| formula | symmetry | theory | energy above the convex hull [meV atom⁻¹] | cohesive energy (E<sub>coh</sub>) [eV/atom] | total DOS at the Fermi energy [per eV per atom] | unrenormalized Sommerfeld coefficient γ<sub>0</sub> [mJ/(mol K²)] | D<sub>calc</sub> [g/cm³] | SOC-corrected formation energy [eV/atom] |
|---|---|---|---|---|---|---|---|---|
| Ca2Co2Sn2C | C2/m | r2SCAN | 147 | 4.25 | 0.37 | 6.09 | 5.46 | -0.282 |